DFT results

Mg3La/silicon(111) interface; DFT-r2SCAN; γ_int: 0.18 J m⁻²
RhTiHf in P4/nmm, tetragonal; DFT-r2SCAN; modulus of rigidity (G): 73.4 GPa; modulus of elasticity: 192 GPa; Poisson ratio: 0.31; crystal density: 10.8 g/cm³; bulk modulus (K): 164 GPa; universal anisotropy index (5G_V/G_R + K_V/K_R − 6): 0.20
TaNS in R-3m, rhombohedral; r2SCAN+rVV10; calculated minimum vertical band gap in the presence of SOC: 0.95 eV
Sc5Si3/aluminum nitride (000-1) interface; DFT-r2SCAN; γ_int: 1.59 J m⁻²
Ca3Ag2Ga in P4/mmm; DFT-r2SCAN; atomic volume: 24.8 Å³ per atom
Bi3InMo2O12 in C2/c, interstitial H; DFT-HSE06; (+/0) charge transition level above the VBM: 3.28 eV; (+/0) charge transition level below the CBM: 0.68 eV; (0/-) charge transition level above the VBM: 3.70 eV; (0/-) charge transition level below the CBM: 0.26 eV
Rb3SbBr6 in Fm-3m, cubic, under an applied pressure of 6 GPa; HSE06@PBE; calculated minimum vertical band gap: 3.383 eV
film of tetragonal yttrium disilicide (101) on Li2CeP2(10-11); r2SCAN+rVV10 (remark: this method failed a lab check: work of separation); ideal work of separation (W_sep): 1.30 J m⁻²
CuCa3Ba in Pm-3m, cubic; DFT-r2SCAN; atomic volume: 40.0 Å³ per atom
Sr2ZnBiP in P21/m; r2SCAN with spin–orbit coupling (remark: The undoped crystal's own electrons and holes change the coefficient by 10 μV/K or more up to 10¹⁸ per cm³ at 600 K and up to 10¹⁹ at 900 K, and the second set's often at heavier doping and lower temperature too. Those values hang on the gap, and on giving electrons and holes the same relaxation time. r2SCAN usually makes a gap too narrow); thermoelectric power of the undoped crystal along its least conducting principal axis at 300 K: 217 μV K⁻¹; thermoelectric power of the undoped crystal along its least conducting principal axis at 600 K: 124 μV K⁻¹; thermoelectric power of the undoped crystal along its least conducting principal axis at 900 K: 90 μV K⁻¹
amorphous SiN0.075 (2.479 g/cc); r2SCAN+rVV10 (remark: a learned potential made the glass; this method failed its lab check; its conductivities tend to be low); κ_AF at 300 K: 0.780 W/mK; heat diffusivity at 300 K: 0.438 mm²/s
Ti2Fe3Ge2 in R3m; DFT-r2SCAN; free-carrier plasma frequency: 1.45 eV; square root of the mean-square Fermi velocity: 2.24 ×10⁵ m/s; electrical resistivity times electron MFP: 56.8 ×10⁻¹⁶ Ω m²; lowest plasma frequency ω_p: 1.40 eV; largest intraband plasma frequency: 1.53 eV; product of resistivity and electron mean free path along the most favourable axis: 50.8 ×10⁻¹⁶ Ω m²